Calculated properties

1. (1 -1 1)-oriented triclinic C<sub>16</sub>H<sub>12</sub>NiO<sub>12</sub> surface in P-1, top layer H<sub>2</sub>O (out of H<sub>2</sub>O<sub>2</sub>), then a half-occupied layer of H, O (out of H<sub>2</sub>O<sub>2</sub>) and H<sub>2</sub>O: r²SCAN+rVV10 calculated gap at face 1.78 eV
2. (0 1 0)-oriented triclinic KPr(SO<sub>4</sub>)<sub>2</sub> surface in P-1, top layer O, then O and K: DFT-r2SCAN surface energy 0.26 J/m²
3. (0001)-oriented trigonal ZnPtSbO<sub>6</sub> surface in P-31c, top layer a half-occupied layer of Zn, then 3 O: DFT-r2SCAN outer atoms move out from slab middle (Zn) -1.16 Å
4. amorphous Sb7S50Te43: r²SCAN+rVV10 (remark: a learned potential made the glass; this method failed its lab check; its conductivities tend to be low) Allen-Feldman thermal conductivity (600 K) 0.149 W/(m K)
5. AgAuGa2Te4 in I-4: r²SCAN+rVV10 formation energy -0.26 eV per atom
6. LaCoPO in P4/nmm: DFT-r2SCAN density 6.22 g/cm³, energy above competing phases -55 meV/atom, cohesive energy 5.82 eV/atom, states at Fermi level 0.22 per eV per atom
7. orthorhombic Y<sub>3</sub>WC<sub>3</sub> in Cmcm: DFT-r2SCAN electrons per atom (filled shells, Y 4d) 1.9, electrons per atom (filled shells, W 5d) 4.6, electrons per atom (filled shells, C 2p) 3.3, band centre from the Fermi level (filled shells, C 2p) -2.57 eV
8. BaAl2Ge0.5Si1.5 in I4/mmm, random alloy: DFT-r2SCAN volume 23.3 Å³ per atom
9. cubic TiN(100)/hexagonal LaSeF(10-10): r²SCAN+rVV10 with HSE06 band edges (remark: this method failed a lab check: a barrier's change between two metals on one substrate) electron barrier 0.0859 eV, hole barrier 2.36 eV
10. orthorhombic Sc<sub>2</sub>IrPdGa<sub>4</sub> in Amm2: DFT-r2SCAN field gradient Vzz (Pd) 5.94 ×10²¹ V/m², field gradient's asymmetry (Pd) 0.08, quadrupole coupling size (Pd) 94.7 MHz, highest NQR line (Pd) 28.4 MHz
11. ErMn2O5 in Pbam, at 300 K: r²SCAN+U lattice thermal conductivity within one 100 nm grain (a) 3.6 W/(m K), lattice thermal conductivity within one 100 nm grain (b) 5.3 W/(m K), lattice thermal conductivity within one 100 nm grain (c) 6.1 W/(m K)
12. (2 0 1)-oriented orthorhombic Pt<sub>2</sub>Al<sub>3</sub>Si surface in Cmc2<sub>1</sub>: DFT-r2SCAN surface energy 1.44 J/m²